| compound | symmetry | functional | result |
|---|---|---|---|
| Y8IrGe3Te4 | R-3m | r2SCAN+rVV10 | unscreened plasma energy of free electrons 1.65 eV; lowest plasmon 14.92 eV; sunlight absorbed by an opaque piece 60 %; daylight through a 10 nm film 42 %; width of hyperbolic range 0.00 eV; mean interband ε2 from 800 to 2500 nm 14 |
| La2SnSe | I41/amd | r2SCAN | density 6.09 g/cm³; energy above competing phases 2 meV/atom; cohesive energy 5.01 eV/atom; states at Fermi level 0.20 per eV per atom |